## CuFeO3 in R-3
r2SCAN+U, harmonic results
softest zone-centre optic mode frequency (r²SCAN+U, negative when imaginary): 184 cm⁻¹
r2SCAN+U maximum zone-center phonon frequency without the nonanalytic correction: 602 cm⁻¹
min ωph(q) over cell-doubling q (r2SCAN+U, < 0 if imaginary): 130 cm⁻¹
largest imaginary phonon frequency (r2SCAN+U, reported as negative, 0 if none): 0 cm⁻¹
phonon ω_max (r2SCAN+U): 612 cm⁻¹
⟨ωph⟩ (r2SCAN+U): 357 cm⁻¹

## ZrSnS2 in P6_3/mmc
DFT (r2SCAN) results
interband ε2 at 3 eV: 7.8
interband ε2 at 5 eV: 9.3

## ScZr3Ga2 in P-4m2
DFT (r2SCAN) results
crystal density: 6.153 g/cc
mean nearest-neighbor separation: 2.827 angstrom
lattice parameter a: 4.036 angstrom
c lattice constant: 7.589 angstrom
mean bond length between the Ga site and its 9 nearest neighbours: 2.900 angstrom

## Cd3SnBr8 in R-3m
r2SCAN+rVV10 results
me*: 0.35 m_0

## Th2Rh5Ge2 in P4/mmm
DFT (r2SCAN) results
Drude plasma energy ħΩ_p: 3.30 eV
root mean square (RMS) electron velocity on the Fermi surface: 4.80 ×10⁵ m/s
resistivity–mean free path product (ρλ): 24.1 ×10⁻¹⁶ Ω m²
minimum unscreened plasma frequency: 2.73 eV
maximum plasma frequency: 3.55 eV
product of resistivity and electron mean free path along the most favourable axis: 19.6 ×10⁻¹⁶ Ω m²

## RbLiSnCl6 in P312
hybrid DFT (HSE06) results
atomic volume: 30.7 A^3/atom

## MgZnTe2 in P-4m2, V_Zn center
r2SCAN+rVV10 with HSE06 band edges results
remark: further charges may be stable
(1-/2-) double acceptor level above the valence band: 1.15 eV
(1-/2-) double acceptor level below the conduction band: 1.40 eV

## K4Eu2UGe4O16 in P-1
DFT (r2SCAN) results
μ_0M_s: 0.32 T